First-principles data

At the PBEsol level, Ga3Al5P7As (space group R3m) (+1.5% biaxial strain in the (0001) plane, other dimensions held) shows a hole mass (harmonic mean over directions) of 0.311 m_e, an energy relative to the unstrained cell of 5.667 meV/atom and a mean in-plane stress, positive in tension of 2.935 GPa.
According to mBEEF, Ba2SrLu4O9 (space group R3, #146) has a hole mass (harmonic mean over directions) of 1.175 m_e and an energy of mixing from Ba3Lu4O9 and Sr3Lu4O9 in the R3 structure of -9.960 meV/atom.
According to r2SCAN+D3(BJ)-ATM, C12H4Cl4S4 (space group P21/c) (at 1 GPa) has a hole mass (harmonic mean over directions) of 4.834 m_e.
According to OFR2, Zn3Se2Te (space group P3m1, #156) has a hole mass (harmonic mean over directions) of 0.252 m_e.
At the GFN1-xTB (tight binding) level, open-framework Si (Si24) (space group Cmcm) (+0.8% uniaxial strain along [001]) shows a hole mass (harmonic mean over directions) of 0.449 m_e, an energy relative to the unstrained cell of 0.437 meV/atom and a uniaxial stress, positive in tension of 0.738 GPa. Experimentally, unstrained Si (Fd-3m) has a hole mass of 0.537 m_e.
According to r2SCAN, KLi2Bi (space group R-3m, #166) has a hole mass (harmonic mean over directions) of 0.241 m_e.
According to r2SCAN, NaCaSb (space group F-43m) has a hole mass (harmonic mean over directions) of 1.825 m_e and a median energy of the optical transitions of 3.957 eV.
According to LMBJ, KLi2P (space group R-3m, #166) has a hole mass (harmonic mean over directions) of 0.652 m_e.
According to WC, Mg6NPSb2 (space group Fm-3m, #225) has a hole mass (harmonic mean over directions) of 0.164 m_e.
According to PBEsol, cubic BaZrO3 (space group Pm-3m) (-2% biaxial strain in the (110) plane) has a hole mass (harmonic mean over directions) of 1.240 m_e, an energy relative to the unstrained cell of 12.29 meV/atom and a mean in-plane stress, positive in tension of -6.962 GPa.
According to MVS, SnPtO4 (space group Fdd2, #43) has a hole mass (harmonic mean over directions) of 2.285 m_e.
According to r2SCAN, Ga3AlP2Sb2 (space group Amm2, #38) has a hole mass (harmonic mean over directions) of 0.157 m_e.
According to r2SCAN, KBeN (space group Cmce, #64) (remark: doubtful) has a hole mass (harmonic mean over directions) of 1.254 m_e.
At the PBEsol level, Bi2Te3O10 (space group C2/c, #15) (-2.25% (001) biaxial strain) shows a hole mass (harmonic mean over directions) of 1.430 m_e, an energy relative to the unstrained cell of 4.024 meV/atom and a mean in-plane stress, positive in tension of -1.603 GPa.
According to PBEsol, Ba2TlNbO6 (space group C2/m, #12) (remark: doubtful) has a hole mass (harmonic mean over directions) of 0.742 m_e.
According to r2SCAN, CaGaAlSe3Te (space group P1, #1) has a hole mass (harmonic mean over directions) of 0.787 m_e.
At the r2SCAN level, Ca2Ga4Se5S3 (space group P1, #1) (remark: doubtful) shows a hole mass (harmonic mean over directions) of 0.659 m_e.
At the r2SCAN level, CsKNa2S2 (space group P4mm, #99) shows a hole mass (harmonic mean over directions) of 1.454 m_e.
According to rMS-RPBEl, YSc2In3N6 (space group P-3m1, #164) has a hole mass (harmonic mean over directions) of 0.435 m_e.
According to LDA, B3 BeTe (+1.6% (111) biaxial strain) has a hole mass (harmonic mean over directions) of 0.291 m_e.
According to PBEsol, InSbF6 (space group C2/m, #12) ([100] axis strained uniaxially by -3%) (remark: doubtful) has a hole mass (harmonic mean over directions) of 1.246 m_e.
According to HSE06+D3, TiCl2 (space group Fmm2, #42) (remark: doubtful) has a hole mass (harmonic mean over directions) of 0.658 m_e.